BEEF-vdW gives rocksalt zinc telluride (Fm3̄m, cubic) a unit cell volume of 198.9 Å³ and a number of formula units Z of 4.
PBEsol gives monoclinic Nb₂SeS (Cm, monoclinic) a cell volume V of 520.7 Å³, a number of formula units Z of 8 and a volume per atom of 16.27 Å³.
Stillinger-Weber (force field) gives trigonal Hg₈S₇Se (P3m1, trigonal) a unit cell volume of 407.6 Å³ and a number of formula units Z of 1.
r2SCAN+U gives Pr2CuO4 (Cmce) a cell volume of 374.1 Å³ and a number of atoms in the cell of 28.
CHGNet 0.3.0 (machine-learned potential) predicts that rhombohedral CrNaSSe (R3m, rhombohedral) has a volume of the unit cell (hexagonal axes) of 236.7 Å³ and a number of formula units Z of 3.
r2SCAN+rVV10 predicts that BaMgO2 (P4/mmm) has a unit cell volume of 66.21 Å³ and a number of formula units Z of 1.
r2SCAN predicts that SrNiSi3 (I4mm) has a unit-cell volume of 170.3 Å³, a number of formula units Z of 2 and a volume per atom of 17.03 Å³.
PET-OMat-S (machine-learned potential) predicts that trigonal Sn₂CuPt (P3̄m1, trigonal) has a cell volume (4 atoms) of 80.53 Å³ and a volume per atom of 20.13 Å³.
r2SCAN+rVV10 predicts that orthorhombic bismuth antimonide (Pmma, orthorhombic) has a volume of the unit cell (4 atoms) of 132.4 Å³.
PBEsol predicts that orthorhombic Al₃BP₂As₂ (Pmm2, orthorhombic) has a unit-cell volume of 153.8 Å³ and a number of formula units Z of 1.
r2SCAN+rVV10 predicts that C14 Os₂Y has a cell volume V (Z = 4) of 212.6 Å³.
r2SCAN predicts that monoclinic HgMg₃O₄ (P2/m, monoclinic) has a cell volume V of 172.4 Å³ and a number of formula units Z of 2.
r2SCAN+U predicts that Ba2FeAuO6 (Fm-3m) has a unit cell volume of 526.8 Å³ and a number of formula units Z of 4.
PBE+D3(BJ) gives trigonal VWS₂Se₂ (P3m1, trigonal) a cell volume V of 109.1 Å³ and a number of formula units Z of 1.
r2SCAN predicts that SrLaAlO4 (I4mm) has a unit cell volume of 177.1 Å³ and a number of atoms in the cell of 14.
PBEsol predicts that tetragonal cadmium gallium selenide (P4̄2m, tetragonal) has a unit cell volume of 177.0 Å³ and a number of formula units Z of 1.
PBEsol gives rhombohedral SrLi₂K₂P₂ (R3̄m, rhombohedral) a cell volume (hexagonal axes) of 611.0 Å³ and a number of atoms in the cell of 21.
r2SCAN gives orthorhombic Ti₂WNbO₈ (Immm, orthorhombic) a volume of the unit cell of 264.0 Å³ and a number of formula units Z of 2.
r2SCAN+rVV10 predicts that orthorhombic Sn₂BaO₃ (Cmcm, orthorhombic) has a unit cell volume (Z = 4) of 512.9 Å³.
r2SCAN predicts that triclinic HfNaI₅ (P1̄, triclinic) has a volume of the conventional unit cell (Z = 2) of 589.5 Å³.
PBEsol gives Ge6SiO8 (F-43m) a unit cell volume (60 atoms) of 950.1 Å³.
revPBE+D3 gives tetragonal mercury indium selenide (I4̄, tetragonal) a unit cell volume (Z = 2) of 390.2 Å³.
MACE-MPA-0 (machine-learned potential) gives hexagonal AuLaO₂ (P6₃/mmc, hexagonal) a volume of the conventional unit cell (8 atoms) of 156.7 Å³ and a volume per atom of 19.59 Å³.
r2SCAN+rVV10 predicts that CaAl2Si2-type Cd₂BaAs₂ has a volume of the unit cell of 136.0 Å³, a number of formula units Z of 1 and a volume per atom of 27.20 Å³.